Calculated properties

Within r²SCAN+rVV10, a Fe(110)/K-terminated KMgF3(001) (cubic perovskite structure) stack (remark: this method failed a lab check: a work of adhesion's change between two substrates) is found to have a work of separation of 0.37 J/m², a work of adhesion (lesser of the work of separation and twice the metal surface energy) of 0.37 J/m² and a wetting angle θ of 150 degrees.
C2/c NdNbO4(22-1) on Fd-3m Ge(111) was studied in r²SCAN+rVV10, where its work of separation equals 1.18 J/m², its closest atomic contact across the interface equals 1.83 Å and its interfacial dipole equals -0.558 eV.
Cu3Sn(100) on top of MnPd(101) was studied in r²SCAN+rVV10, where its work of separation equals 2.84 J/m², its closest atomic contact across the interface equals 2.68 Å and its ΔΦ (film relative to the substrate) equals -0.04 eV.
Within r²SCAN+rVV10, ZrRh3(100) on top of NiGe(001) is found to have a work of separation of 3.76 J/m², a closest atomic contact across the interface of 2.33 Å and a ΔΦ (film relative to the substrate) of 0.18 eV.
Within r²SCAN+rVV10, Al(100) on top of CoCr2O4(110) (remark: this method failed a lab check: work of separation) is found to have a work of separation of 2.22 J/m².
Within r²SCAN+rVV10, Mg(10-10) on top of V2GaC(0001) is found to have a work of separation of 2.60 J/m², a closest atomic contact across the interface of 2.65 Å and a ΔΦ (film relative to the substrate) of -1.13 eV.
Within r²SCAN+rVV10, C2/c Y2GeO5(20-1) on P63/mmc MoSe2(0001) is found to have a work of separation of 0.37 J/m², a closest atomic contact across the interface of 2.70 Å and an interfacial dipole of 0.10 eV.
Within r²SCAN+rVV10, BaS(100) on top of La2SiO5(010) is found to have a work of separation of 0.63 J/m², a closest atomic contact across the interface of 2.63 Å and an interfacial dipole of -0.29 eV.
PtS(101) on top of Cs2ZrCl6(110) was studied in r²SCAN+rVV10, where its work of separation equals 0.275 J/m², its closest atomic contact across the interface equals 2.63 Å and its interfacial dipole equals 0.687 eV.
BaSnO3(100) on top of SnO(001) was studied in r²SCAN+rVV10, where its work of separation equals 0.969 J/m², its closest atomic contact across the interface equals 2.06 Å and its interfacial dipole equals 0.0446 eV.
MoN(10-10) on top of InGaP2(001) [zincblende (100)] was studied in r²SCAN+rVV10 (remark: this method failed a lab check: work of separation), where its work of separation equals 2.05 J/m².
Within r²SCAN+rVV10, monoclinic MoO2(10-1) on top of AlSb(110) (remark: this method failed a lab check: work of separation) is found to have a work of separation of 1.27 J/m².